Calculated properties

formula; space group; case; functional; remark; result; experiment
Co4F11; P1; -; r2SCAN+U; -; formation energy from the elements -2.10 eV atom⁻¹; -
Cu2O; Pn-3m; uniaxial [001] strain of +0.5%; HSE03; -; calculated energy gap 1.82 eV; unstrained Cu2O (cubic, Pn-3m): band gap 2.17 eV (298 K)
Ti2PtAl; P3m1; -; DFT (PBEsol); without LO-TO splitting; highest phonon wavenumber at q = 0 (without LO–TO splitting) 335 cm^-1; -
T2-MgAl2C2; P-3m1; -1% uniaxial strain along [11-20]; DFT (PBE); -; "energy relative to the unstrained structure 0.920 meV/atom; uniaxial stress (+ tensile, − compressive) -2.498 GPa"; -
AlB2N2P; P3m1; ε_biax = -2% in the (0001) plane; BLYP; -; "energy relative to the unstrained structure 11.31 meV/atom; average in-plane normal stress (+ tensile, − compressive) -9.269 GPa"; -
YPt2Sn; P63/mmc; -; DFT (PBEsol); -; V/N 19.7 Å³/atom; -
InSnO3F; Amm2; -; r2SCAN+rVV10; -; calculated energy gap 1.70 eV; -
ZnZrF6; Fm-3m; -; DFT (PBE); -; "shear modulus 29 GPa; Young's modulus E 78 GPa"; -
MgZnTe2; P3m1; -; PET-OMat-S+D3(BJ) (machine-learned potential); -; V/N 30.6 Å³/atom; -
CaMgGa3; I-4m2; -; r2SCAN meta-GGA; -; magnetic moment per atom 0.00 μ_B/atom; -
TlNi2S3; P-3m1; -; r2SCAN, of the electrons alone, at long wavelengths; -; "Δn 0.168; real part of the refractive index 4.980"; -
Rb2CoPtCl6; P4/mmm; -; r2SCAN+U+rVV10; -; V/N 23.9 Å³/atom; -
B2PSb; P-4m2; at 2 GPa; PET-OMat-S (machine-learned potential); -; "mean κ_lat (T = 300 K) 195.8 W/mK; κ_L (⊥ c, 300 K) 218.8 W/mK; lattice thermal conductivity in the c direction at 300 K 150.0 W/mK; Tr(κ_L)/3 at 300 K with zero isotopic mass variance 251.7 W/mK"; -
BaOs2P2; I4/mmm; -; r2SCAN meta-GGA; -; r2SCAN resistivity of a square wire of width 8 nm at 300 K 43.0 μΩ·cm; -
Ce2PON; P3m1; (01-13) surface plane; r2SCAN meta-GGA; may be polar; surface energy per unit area 1.11 J/m²; -
GaSb-I; -; ε_biax = -1% in the (001) plane; DFT (PBE); -; frequency of the lowest Γ-point optical mode (negative values denote imaginary frequencies) 215.6 cm^-1; -